Y5Bi2 (C2/c) | r2SCAN+rVV10 | energy above the convex hull 82 meV/atom | cohesive energy 4.43 eV per atom | N(EF) 0.53 per eV per atom | band-structure Sommerfeld coefficient γ_band 8.68 mJ/(mol K²) | density 6.62 g/cm3 | formation energy with SOC -0.575 eV per atom